First-principles data

AgCuCl4 (#15) | r²SCAN+rVV10 | CBM effective mass: 2.20 m0
Ba2PtZn3Sn4 (#115) | DFT (r2SCAN) | first-neighbor distance r(Pt–Sn): 2.73 Å | first-neighbor distance r(Zn–Sn): 2.73 Å | first-neighbor distance r(Ba–Pt): 3.58 Å
diamond-cubic carbon, cobalt interstitial migration, neutral charge state, unpaired electrons: 1 | RPA+ on HSE06's orbitals | barrier to long-range migration in 3D: 0.43 eV
YNb2O5N (P1) | r²SCAN shifted to the HSE06 gap | photon energy at which the direct absorption coefficient reaches 1 μm⁻¹: 3.96 eV | calculated E_onset − Eg: 0.06 eV | photon energy at which the direct absorption coefficient reaches 10 μm⁻¹: 4.15 eV | α_direct at λ = 589 nm: 0.00 per μm | η_max of an ideal 0.5 μm thick solar cell (direct transitions only): 0.1 %
Sr3ScP3 (#14), point defect H_i | hybrid DFT (HSE06) | (+1/−1) CTL above the VBM: 1.39 eV | (+1/−1) CTL below the CBM: 0.96 eV
FrRb2Au3Sb2 (#166) | hybrid DFT (HSE06) | calculated min. direct gap: 1.59 eV | calculated electronic band gap Eg with SOC included: 1.41 eV | calculated Eg^dir (with SOC): 1.57 eV
Y2MgIr2 (#71) | DFT (r2SCAN) | C44: 27.7 GPa | C55: 47.3 GPa | C66: 24.6 GPa
PdCu8 (#139) | DFT (r2SCAN) | bare intraband plasma frequency ħω_p: 7.01 eV | smallest principal Drude plasma energy ħω_p: 6.56 eV | plasmonic FOM (−Re ε/Im ε) at 633 nm: 1.0 | total solar absorptance of an opaque surface: 24 % | VLT (10 nm film): 34 % | hyperbolic bandwidth: 0.00 eV
CrWF6 (#148) | r²SCAN+U | 1D u_rms(Cr) at 298 K: 0.075 Å | 1D u_rms(W) at 298 K: 0.074 Å | 1D u_rms(F) at 298 K: 0.110 Å
KNdPdO3 (#12) | r²SCAN+SOC (remark: The undoped crystal's own electrons and holes change the coefficient by 10 μV/K or more up to 10¹⁸ per cm³ at 600 K and up to 10²⁰ at 900 K, and the second set's often at heavier doping and lower temperature too. Those values, of which some even have their sign reversed, hang on the gap, and on giving electrons and holes the same relaxation time. r2SCAN usually makes a gap too narrow. In the DFT code and without spin-orbit coupling, HSE06 gives these bands a gap of 2.35 eV) | 600 K thermoelectric power (TEP) without doping: -552 uV/K | 900 K thermoelectric power (TEP) without doping: -394 uV/K
Na2ZrF6 (sodium hexafluorozirconate(IV)) (#162), point defect Zr_Na^×, 27-atom cell | GAM | cell spin magnetic moment: 3 μB | highest spin moment of any atom: 1.166 μB
Mg2Mn3O8 (#186) | DFT-PBEsol | net spin moment: 0.7 Bohr magnetons per atom